DFT results

formula & space group & method & result \\
\hline
Li$_{3}$PSe$_{4}$ & P$\bar{4}$3m & HSEsol & volume of the unit cell (Z = 1) 180.2 Å³ \\
CoIrSc$_{8}$ & P$\bar{1}$ & r²SCAN & unit cell volume 213.1 Å³; number of atoms in the cell 10; volume per atom 21.31 Å³ \\
Li3In2 & R-3m & GGA-PBE & unit cell volume (hexagonal axes) 288.6 Å³; number of atoms in the cell 15 \\
PbTe & P6$_{3}$/mmc & r²SCAN & cell volume V 141.7 Å³; number of atoms in the cell 4; volume per atom 35.43 Å³ \\
PbS$_{32}$Zn$_{31}$ & P$\bar{4}$3m & r²SCAN & unit cell volume 1277 Å³; number of atoms in the cell 64 \\
Ba4Pd5Si3 & R3 & r²SCAN & conventional cell volume (hexagonal axes) 926.3 Å³; number of atoms in the cell 36 \\
B2 MnRh & - & SevenNet-0 (machine-learned potential) & unit cell volume 28.14 Å³; number of formula units Z 1; volume per atom 14.07 Å³ \\
C$_{5}$Nb$_{2}$Ta$_{3}$ & I4/mmm & GGA-PBE & unit cell volume 224.9 Å³; number of formula units Z 2 \\
AsBGaN & P$\bar{6}$m2 & PBE+D3(BJ) & unit cell volume (4 atoms) 67.08 Å³; volume per atom 16.77 Å³ \\
GeIrMg & P4/nmm & r²SCAN & unit cell volume 102.8 Å³; number of formula units Z 2; volume per atom 17.14 Å³ \\
ZnCdGa4O8 & F-43m & GGA-PBEsol & unit cell volume 612.7 Å³; number of atoms in the cell 56; volume per atom 10.94 Å³ \\
CuHfIrRh & Pmmm & r²SCAN & volume of the unit cell 58.88 Å³; number of formula units Z 1; volume per atom 14.72 Å³ \\
Sr2CaIn2As4 & C2/m & r²SCAN+D3(BJ) & cell volume V (Z = 2) 500.5 Å³; volume per atom 27.80 Å³ \\
Cs2CaI2Cl2 & I4/mmm & PET-MAD-S 1.6 (machine-learned potential) & cell volume V 651.1 Å³; number of atoms in the cell 14; volume per atom 46.51 Å³ \\
calcite-type BGaO$_{3}$ & R$\bar{3}$c & PBE0 & unit cell volume (hexagonal axes, 30 atoms) 257.1 Å³ \\
LaNaO$_{6}$Zr$_{2}$ & Amm2 & GGA-PBEsol & cell volume (20 atoms) 275.9 Å³ \\
Cs2SnGeBr6 & P4/mmm & MACE-MPA-0 (machine-learned potential) & unit cell volume 763.8 Å³; number of formula units Z 2; volume per atom 38.19 Å³ \\
HV & Cccm & PET-MAD-S 1.6 (machine-learned potential) & cell volume 63.13 Å³; number of formula units Z 4; volume per atom 7.891 Å³ \\
As$_{4}$BePb$_{2}$Zn & Fmm2 & GGA-PBEsol & unit cell volume 790.9 Å³; number of formula units Z 4; volume per atom 24.72 Å³ \\
CuGaSe2 & Ibam & HSE06+D3 & unit cell volume (16 atoms) 352.9 Å³ \\
H$_{6}$MgNaPd & F$\bar{4}$3m & r²SCAN & unit-cell volume 311.4 Å³; number of formula units Z 4 \\
INTh & P4/nmm & HSE06+D3 & volume of the unit cell 146.8 Å³; number of formula units Z 2 \\
Hf3ZrCN2 & I4mm & r²SCAN & volume of the unit cell (Z = 2) 191.9 Å³; volume per atom 13.71 Å³ \\
Al2O3 & P21/c & GGA-PBEsol & volume of the unit cell (Z = 4) 191.9 Å³ \\
defect pyrochlore KO$_{3}$Ta & - & r²SCAN & unit cell volume (Z = 16) 1189 Å³ \\
Ca$_{2}$LaNi & P4mm & vdW-DF-cx & cell volume V (4 atoms) 115.5 Å³ \\
NiPdV$_{8}$ & Cmmm & HSE & unit cell volume 259.6 Å³; number of atoms in the cell 20; volume per atom 12.98 Å³ \\
I$_{5}$K$_{3}$ & P4/mmm & r²SCAN+rVV10 & cell volume V 382.5 Å³; number of formula units Z 1 \\
SbSeY & P4/nmm & rev-vdW-DF2 & unit cell volume (Z = 2) 151.1 Å³ \\
AsGaIn$_{3}$Sb$_{3}$ & Pmm2 & GGA-PBE & cell volume V 264.8 Å³; number of formula units Z 1 \\
Cs2PdI6 & I4/mmm & r²SCAN+rVV10 & volume of the unit cell (18 atoms) 729.0 Å³ \\
CoLa$_{2}$PdSi$_{4}$ & Amm2 & GGA-PBEsol & cell volume 293.6 Å³; number of formula units Z 2 \\